rruffite (Ca2Cu(AsO4)2·2H2O) by r2SCAN+U → total spin moment 1.00 μB per formula unit
Sr2ZnCuO4 [Amm2] by PBEsol+SOC (remark: another spin order may be lower) → total spin moment 0.92 μB per formula unit